Calculated properties

CsI2 (C2/m); WC; unit cell volume 632.6 Å³; number of formula units Z 4
Sc3Ir2Ag (P4/mmm); DFT-HSE06; conventional cell volume (Z = 1) 106.5 Å³; volume per atom 17.76 Å³
HZO (HfZrO4) (P2_1/m); DFT-PBEsol; conventional cell volume (12 atoms) 131.3 Å³
PdCdO3 (Cc); SevenNet-l3i5+D3(BJ) (machine-learned potential); unit cell volume (Z = 4) 271.7 Å³